Sc5SbSe4 (space group R-3m) was studied in DFT (r2SCAN), where its unit-cell volume (hexagonal axes, Z = 3) equals 639.3 Å³. Within DFT-PBEsol, Cd2Mn2SeTe3 (space group Cm) is found to have a unit-cell volume of 488.3 Å³ and a number of formula units Z of 2.